Computed values

At the r2SCAN+rVV10 level, rhombohedral Mg₁₃Sb₉ [R-3m] shows a V/N of 32.8 Å^3/atom. According to DFT (r2SCAN), an atomically thin sheet of indium(II) telluride has an ionization potential (IP) of 5.65 eV. At the HSE06+D3 level, orthorhombic phosphorus(III) fluoride [Ama2] (at 8 GPa) shows a distance from P to its farthest first-shell neighbor of 1.581 Å and a relative volume change of -31.74 %. At the DFT (r2SCAN) level, Sc2CdSe4 [Fd-3m] (remark: without LO-TO splitting) shows an ω_max(Γ) of 299 cm^-1. At the DFT (r2SCAN) level, neutral V_Cu in a sheet of CuAsO₂ (32 atoms per supercell) shows a thickness between the outermost atoms of 1.589 Å, an average nearest-neighbor outward relaxation at the defect site of -0.007 Å and a greatest distance moved by any host atom of 0.235 Å. According to DFT (r2SCAN), hexagonal TmRhSn [P-62m] has a mass density of 10.69 g/cm3, an energy relative to competing phases of -92 meV/atom and a DOS at the Fermi level of 0.53 per eV per atom. According to HSEsol, rhombohedral Ni₄Au [R-3m] (at 6 GPa) (remark: doubtful: the cell isn't fully relaxed) has a near-Fermi-level density of states (DOS, window half-width ≈ 0.2 eV) of 0.436 states/eV per atom, a spin polarisation in the vicinity of the Fermi level of -54.77 % and a largest local spin magnetic moment μ_spin of 1.006 μ_B. According to DFT (r2SCAN), orthorhombic TiNbSi [Pnma] has an electronic density of states at the Fermi level N(E_F) of 0.63 per eV per atom.